Calculated properties

According to G0W0 from HSE06 with spin-orbit coupling, orthorhombic AsHfTe in Immm (start: HSE06) has a class margin from G₀W₀ quasiparticle energies of 1.90 eV, an E_inv (G0W0, negative for inverted bands) of -1.90 eV and a lasting inversion energy from one-shot GW of -1.90 eV. According to G0W0 from HSE06 with spin-orbit coupling, SnGe in Pmma (start: HSE06) has a class margin from G₀W₀ quasiparticle energies of 0.28 eV, an E_inv (G0W0, negative for inverted bands) of -0.80 eV and a lasting inversion energy from one-shot GW of -0.28 eV.